{"formula": "Be2SeS", "sg": "P3m1", "xc": "HSE06 hybrid DFT", "total magnetic moment per atom [μ_B/atom]": 0.0}
{"formula": "La5Te4I", "sg": "R-3m", "xc": "r²SCAN+rVV10", "total magnetic moment per atom [μ_B/atom]": 0.0}
{"formula": "Ba3Sr3Ag4Te14", "sg": "P-3", "xc": "r²SCAN+rVV10", "total magnetic moment per atom [μ_B/atom]": 0.0}
{"formula": "Ba2Ni3", "sg": "P-3m1", "xc": "r²SCAN+rVV10", "total magnetic moment per atom [μ_B/atom]": 0.1}
{"formula": "Sc2Al", "sg": "P63/mmc", "xc": "LAK", "total magnetic moment per atom [μ_B/atom]": 0.2}
{"formula": "Co3Si", "sg": "Cmcm", "xc": "r2SCAN meta-GGA", "remark": "the magnetic order is undecided", "total magnetic moment per atom [μ_B/atom]": 0.9}
{"formula": "Sr12MgAg5", "sg": "Immm", "xc": "r2SCAN meta-GGA", "total magnetic moment per atom [μ_B/atom]": 0.1}
{"formula": "RhPd3Pt3", "sg": "R-3", "xc": "r2SCAN meta-GGA", "total magnetic moment per atom [μ_B/atom]": 0.5}
{"formula": "Tl3Pb2CrSe6", "sg": "C2/m", "xc": "r²SCAN+rVV10", "total magnetic moment per atom [μ_B/atom]": 0.2}
{"formula": "NaAlVCl6", "sg": "P-31c", "xc": "r²SCAN+U", "total magnetic moment per atom [μ_B/atom]": 0.0}
{"formula": "Co2PtNi3", "sg": "P3m1", "xc": "r2SCAN meta-GGA", "total magnetic moment per atom [μ_B/atom]": 1.0}
{"formula": "NaNpO2(AsO4)", "sg": "P-1", "xc": "r2SCAN meta-GGA", "total magnetic moment per atom [μ_B/atom]": 0.1}
{"formula": "Gd2CuTiO6", "sg": "P21/m", "xc": "r2SCAN meta-GGA", "total magnetic moment per atom [μ_B/atom]": 0.0}
{"formula": "Mn3Ga", "sg": "P4mm", "xc": "r2SCAN meta-GGA", "total magnetic moment per atom [μ_B/atom]": 0.0, "experimental value": "Mn3Ga (D022, I4/mmm): saturation moment per atom 0.26 μB"}
{"formula": "Sr2RhTiO6", "sg": "C2/m", "xc": "r2SCAN meta-GGA", "total magnetic moment per atom [μ_B/atom]": 0.1}
{"formula": "Mo4Cr3WMn4Mg4", "sg": "P-43m", "xc": "AM05", "remark": "doubtful", "total magnetic moment per atom [μ_B/atom]": 0.7}
{"formula": "TaNb6Cd7", "sg": "Amm2", "xc": "r2SCAN meta-GGA", "total magnetic moment per atom [μ_B/atom]": 0.0}
{"formula": "RbRu(NH3)6(ClO4)2Cl2", "sg": "R-3", "xc": "r²SCAN+rVV10", "total magnetic moment per atom [μ_B/atom]": 0.0}
{"formula": "NiPtSi2", "sg": "Pmn21", "xc": "r2SCAN meta-GGA", "total magnetic moment per atom [μ_B/atom]": 0.0}
{"formula": "RaSrCu3AmO7", "sg": "Pmm2", "xc": "r²SCAN+U", "total magnetic moment per atom [μ_B/atom]": 0.0}
{"formula": "KCdCoF6", "sg": "Imma", "xc": "PBE+U", "total magnetic moment per atom [μ_B/atom]": 0.0}
{"formula": "NaCeP2Se6", "sg": "P21/c", "xc": "revPBE+D3", "total magnetic moment per atom [μ_B/atom]": 0.1}
{"formula": "hcp Ni", "sg": "P63/mmc", "case": "+2.25% shear strain between [0001] and [1-100]", "xc": "r2SCAN meta-GGA", "total magnetic moment per atom [μ_B/atom]": 0.7, "experimental value": "unstrained Ni (Fm-3m): saturation moment per atom 0.606 μB (extrapolated to 0 K)"}
{"formula": "RbHfF5", "sg": "P-1", "xc": "PBE0", "total magnetic moment per atom [μ_B/atom]": 0.0}